Computed values

compound	symmetry	case	theory	remark	result
AuRhMg4	P4/mmm	-	HSE12s	-	average DOS within approximately ±0.2 eV of the Fermi level 0.210 states/eV per atom
a-Ti15.2Ta7.9Ge6.3Nb2.2O68.4	-	-	r2SCAN+rVV10	a learned potential made the glass	vibrational specific heat (harmonic, T = 100 K) 0.182 kJ/(kg K); vibrational specific heat (harmonic, T = 150 K) 0.279 kJ/(kg K); vibrational specific heat (harmonic, T = 200 K) 0.356 kJ/(kg K); vibrational specific heat (harmonic, T = 250 K) 0.415 kJ/(kg K); vibrational specific heat (harmonic, T = 300 K) 0.460 kJ/(kg K); vibrational specific heat (harmonic, T = 400 K) 0.520 kJ/(kg K)
Ni2Pd3CoFe2	R3m	pressure: 6 GPa	DFT-PBEsol	-	net magnetic moment μ 1.18 μB/atom
PdC6N2H18Cl2	C2/m	-	r2SCAN+rVV10	-	ΔE(VB1–VB2) 0.04 eV